SrPdNpO6 (space group P-31c) by r2SCAN shifted to the HSE06 gap → refractive index in the long-wavelength limit 2.23, high-frequency dielectric constant 4.96, n at 589 nm 2.34, long-wavelength birefringence 0.246, birefringence (λ = 589 nm) 0.298, Abbe no. 14